Calculated properties

(VO)<sub>3</sub>(AsO<sub>4</sub>)<sub>2</sub>·2H<sub>2</sub>O (space group P-1) was studied in r2SCAN+U, where its distance between the nearest hydrogen and oxygen atoms equals 0.98 Å, its distance between the nearest vanadium and oxygen atoms equals 1.63 Å and its distance between the nearest arsenic and oxygen atoms equals 1.67 Å.